Calculated properties

With DFT-r2SCAN, we obtain for Ga$_2$YLaO$_6$ [Pmc2$_1$] an averaged LO-phonon energy E$_{LO}$ of 70 meV.
With DFT-r2SCAN, we obtain for the (001) facet of sodium tetrasulfide (NaS$_2$) [I$\bar{4}$2d] (top layer 2 S, then Na, 2 S and 2 Na) an out-of-plane displacement of outer sulfur atoms (positive away from the slab centre) of -0.04 Å.
With DFT-r2SCAN, we obtain for Al$_3$CuCoRhHf$_3$ [P$\bar{6}$] a DOS near E$_F$ (about ±0.4 eV) of 0.376 states/eV per atom.
With r2SCAN+U, we obtain for MgFeVP$_4$O$_{14}$ [P1] an O 2p orbital occupancy per atom of 5.1 and a barycentre of the filled part of the O 2p band referenced to the valence band edge E$_v$ of -4.64 eV.